Calculated properties

When Hf$_{3}$SiO$_{8}$ (I$\bar{4}$2m, #121) is calculated with HSE06 (remark: doubtful: the cell is unstable against strain in DFT), the C11 is 351.8 GPa, the C12 is 278.0 GPa, the C13 is 134.7 GPa, the C33 is 367.5 GPa and the C44 is -11.19 GPa.
We ran GGA-PBEsol on V$_{2}$WTaGe$_{2}$ (P4mm, #99) (remark: doubtful: the cell is unstable against strain in DFT) and found that its C11 is 200.3 GPa, its C12 is 281.6 GPa, its C13 is 158.3 GPa, its C33 is 371.1 GPa and its C44 is 70.91 GPa.
We ran HSE06 on GaLuRb$_{2}$Cl$_{6}$ (R$\bar{3}$, #148) (remark: doubtful: the cell is unstable against strain in DFT) and found that its C11 is 26.78 GPa, its C12 is 17.73 GPa, its C13 is 11.18 GPa, its C33 is 19.51 GPa and its C44 is -1.18 GPa.
We ran PET-OMAD-S (machine-learned potential) on PdCuGa2 (Fm-3m) and found that its C11 is 104.3 GPa, its C12 is 134.1 GPa and its C44 is 27.99 GPa.
When TaK$_{3}$SeTe$_{3}$ (R3m, #160) is calculated with GGA-PBEsol, the C11 is 19.64 GPa, the C12 is 11.44 GPa, the C13 is 9.99 GPa, the C33 is 27.31 GPa and the C44 is 6.15 GPa.
We ran SevenNet-0 (machine-learned potential) on InCuAuHf (F$\bar{4}$3m, #216) (on the lattice of HfPdCuIn) and found that its C11 is 168.3 GPa, its C12 is 181.7 GPa and its C44 is 22.01 GPa.
We ran MACE-MPA-0 (machine-learned potential) on PdInAu (R$\bar{3}$m, #166) (remark: doubtful: the cell is unstable against strain in DFT) and found that its C11 is 78.03 GPa, its C12 is 129.1 GPa, its C13 is 71.12 GPa, its C33 is 126.8 GPa and its C44 is -16.08 GPa.
When Cu$_{3}$Ti (Pm$\bar{3}$m, #221) (on the lattice of TiPd3) is calculated with GGA-PBEsol (remark: doubtful), the C11 is 87.72 GPa.
We ran PET-OMAD-S (machine-learned potential) on Sn$_{5}$AuSc (P4/mmm, #123) and found that its C11 is 73.87 GPa, its C12 is 62.29 GPa, its C13 is 52.16 GPa, its C33 is 85.62 GPa and its C44 is -3.76 GPa.
When bismuthinite (Bi$_{2}$S$_{3}$) (Pnma, #62) is calculated with BEEF-vdW (remark: from a calculation that gave no moduli), the C11 is 19.4 GPa, the C12 is 11.6 GPa, the C13 is 10.3 GPa, the C33 is 47.1 GPa, the C44 is 24.4 GPa and the C66 is -0.8 GPa.
We ran GGA-PBEsol on CoIr$_{2}$Fe (P4/mmm, #123) and found that its C11 is 485.9 GPa, its C12 is 201.2 GPa, its C13 is 204.8 GPa, its C33 is 406.1 GPa, its C44 is 228.1 GPa and its highest Γ-point phonon frequency of the simulation cell is 239.6 1/cm.
We ran LAK on ScF3 (Pm-3m) and found that its C11 is 273 GPa.